DFT results

Compound  Symmetry  Case  Method  Result
rocksalt ScN  Fm-3m  -  r2SCAN+rVV10  modulus of rigidity (G) 172 GPa; E 408 GPa
BaS3 (barium sulfide)  P-42_1m  -  r2SCAN meta-GGA  modulus of rigidity (G) 23 GPa; E 58 GPa
CuAl2(110)/BaMg2Sb2(0001)  -  -  r2SCAN+rVV10  smallest cross-interface atomic separation 2.77 Å; interface dipole 0.827 eV
Fe-Rh-Bi compound FeRh3Bi8  Cm  double counting: fixed, bands: r2scan, kelvin: 600  r2SCAN+DMFT at 600 K with a fixed double counting  magnetic-ion character at the poorer band edge in DMFT, set to 0 if gapless or if a wide band determines the gap 0.00 %